Compound & Symmetry & Case & Theory & Remark & Result \\
\hline
tin diselenide (SnSe2) & R-3m & 300 K & r2SCAN+rVV10 & - & median phonon group velocity (heat-carrying modes, minimum-κ direction) 1.4 km s⁻¹; median phonon scattering time for heat-carrying modes in the direction of poorest heat conduction 93 ps \\
La3Ir4P4 (lanthanum iridium phosphide) & Immm & - & r2SCAN & - & optical absorption per unit volume of a small spherical particle in water between 400 and 700 nm 10 μm²/μm³; optical absorption per unit volume of a small spherical particle in water between 700 and 1350 nm 4.6 μm²/μm³ \\
MgCdSSe & P3m1 & +3% (0001) biaxial strain, out-of-plane dimension fixed & LDA & - & elastic strain energy 17.11 meV atom⁻¹; half-trace of the in-plane stress tensor (compression negative) 3.394 GPa \\
In0.1875Al0.8125N/AlN on GaN(0001) & - & - & HSE06 + spin-orbit coupling & this method failed a lab check: barrier for holes & valence band step from AlN to In0.1875Al0.8125N 0.321 eV \\
CsYbO2 & R-3m & - & mBJ & 4f levels left out & calculated electronic band gap 3.4 eV \\
Y2MoO4(SeO3)2 & P-1 & - & r2SCAN shifted to the HSE06 gap & - & energy at which direct absorption first reaches 1 per micrometre 4.57 eV; calculated absorption onset energy minus bandgap 0.15 eV; energy at which direct absorption first reaches 10 per micrometre 5.20 eV; direct-transition absorption coefficient α(589 nm) 0.00 per μm; ideal PCE at 0.5 μm absorber thickness (direct transitions only) 0.0 % \\
hexagonal zirconium (10-11) on hexagonal molybdenum ditelluride (0001) & - & - & r2SCAN+rVV10 & this method failed a lab check: work of separation & work of separation W_sep 1.59 J/m2 \\
HfCoSi (hafnium cobalt silicide) & R-3m & cell parameters taken from VCoSi & PBEsol & - & bulk elastic modulus 312 GPa \\
La2IrCu & P21/m & - & r2SCAN & - & single-crystal elastic constant C11 80.4 GPa; single-crystal elastic constant C12 66.1 GPa; single-crystal elastic constant C13 50.0 GPa; single-crystal elastic constant C22 101 GPa; single-crystal elastic constant C23 65.8 GPa; single-crystal elastic constant C33 91.9 GPa \\
YAl3O6 (yttrium aluminum oxide) & C2/c & - & a fit to the RPA's screening (on r2SCAN's bands) & - & range-separation parameter of the model dielectric function 1.44 Å⁻¹ \\
Ba2IrCu & Amm2 & - & PBEsol & - & G_H 12.95 GPa; Hill-averaged Young's modulus 34.57 GPa; Poisson's ratio from the Hill-averaged bulk and shear moduli 0.334; longitudinal sound speed in the polycrystalline material 2.582 km s⁻¹; polycrystalline transverse sound velocity 1.288 km s⁻¹; Debye temperature from elastic constants 141.3 K \\
cubic nickel diarsenide(210) surface & - & ISPIN = 1 & r2SCAN & - & surface energy 1.1 J/m2 \\
Rb2Hg3Sn2S8 (rubidium mercury tin sulfide) & P-1 & - & optB88-vdW & - & calculated smallest valence-to-conduction band gap at the same k-point 1.607 eV \\
SnNb3S6 (tin niobium sulfide) & P63/mcm & p-type conduction & HSE06 + spin-orbit coupling & - & thermoelectric power at 900 K and a carrier density of 1e+18 cm⁻³ 32 μV/K; thermoelectric power at 900 K and a carrier density of 1e+19 cm⁻³ 32 μV/K; thermoelectric power at 900 K and a carrier density of 1e+20 cm⁻³ 31 μV/K; thermoelectric power at 900 K and a carrier density of 1e+21 cm⁻³ 25 μV/K \\
Gd12Al12O35 (gadolinium aluminum oxide) & Pm & - & r2SCAN & - & density 7.41 g/cm3; E_compound − E_competing phases 25 meV atom⁻¹; atomisation energy per atom 6.76 eV atom⁻¹ \\
MnPt2Ga & P4/mmm & - & r2SCAN & not the ground state & lowest Γ-point phonon frequency excluding acoustic modes (imaginary reported as negative) 70.17 1/cm \\
Sr3CaPtO6 & R-3c & - & r2SCAN & - & ε_∞ 4.21; ε_ion 8.20; real part of the refractive index 2.05; birefringence δ 0.072; R (below E_g) 0.119; electronic contribution to the polarizability 19.4 Å³ per formula unit \\
SrRhSb (strontium rhodium antimonide) & P21/c & - & HSE06 & - & calculated band gap with SOC 0.00 eV \\
SrInAlTe4 (strontium indium aluminum telluride) & P4/nbm & - & r2SCAN+D3(BJ)-ATM & - & one-third of the trace of the high-frequency dielectric tensor 7.392; n_avg (long-wavelength limit, mean over directions) 2.719 \\
TiRe2O6 (titanium rhenium oxide) & P-31m & - & HSE06 & - & calculated lowest direct bandgap 0.15 eV \\
RuCuAl4 & P4/mmm & - & WC & - & electronic DOS in a window of about ±0.2 eV centered on the Fermi energy 0.462 states/eV per atom \\
Mg3(BO3)F3 & P63/m & - & r2SCAN & - & F c-axis RMS displacement at 298 K 0.082 Å; root-mean-square displacement of fluorine perpendicular to the c axis at 298 K 0.086 Å \\
Li2MnF4 & P4322 & - & r2SCAN+U & - & calculated electronic band gap 4.2 eV \\
Pd-Cu-Ga compound PdCuGa5 & C2/c & - & r2SCAN & - & Ga 4p orbital occupancy per atom 2.0; occupied Ga 4p band center relative to the Fermi level -3.95 eV \\
Bi2TiO5 & C2/c & - & r2SCAN shifted to the HSE06 gap + spin-orbit coupling & - & long-wavelength index of refraction 2.26; ε_∞ 5.09; optical constant n at 589 nm 2.36; Δn(λ → ∞) 0.028; Δn at 589 nm 0.044; V-number 17 \\
La4InGe3 (lanthanum indium germanide) & Pmm2 & - & r2SCAN & - & La 5d partial density of states at the Fermi level per eV per La atom 0.73; La 4f partial density of states at the Fermi level per eV per La atom 0.081; In 5s partial density of states at the Fermi level per eV per In atom 0.016; In 5p partial density of states at the Fermi level per eV per In atom 0.27; Ge 4s partial density of states at the Fermi level per eV per Ge atom 0.031; Ge 4p partial density of states at the Fermi level per eV per Ge atom 0.23 \\
Sc-Sn compound Sc3Sn & P63/mmc & - & r2SCAN & without LO-TO splitting & highest-frequency Γ mode without LO–TO splitting 252 1/cm \\
BaTe4O9 & C2/c & vanadium dopant on a tellurium site, Wyck. 8f, x/a = 0.11, y/b = 0.17, z/c = 0.28 & HSE06 & - & (1+/0) defect level above the top of the valence band 2.01 eV; (1+/0) defect level below the bottom of the conduction band 2.29 eV \\
Ta-Mo compound Ta3Mo & Immm & (010) surface plane, 6.9 Å thin film & PBEsol & - & electron work function 4.8 eV \\
CaGaNpCl6 (calcium gallium neptunium chloride) & P-31c & - & r2SCAN+rVV10 & - & spontaneous magnetization 0.17 T \\
1L-magnesium thioaluminate/1L-MoSi2N4 & - & - & r2SCAN+rVV10 & - & binding energy E_b 16.3 meV/Å^2; interface spacing 3.37 Å \\
W-Mn-Al compound WMn4Al3 & P4/mmm & - & r2SCAN & - & color coordinate L* 77; colour parameter a* 2; CIELAB b* (+ yellow, − blue) 2; CIELAB chroma C* 3 \\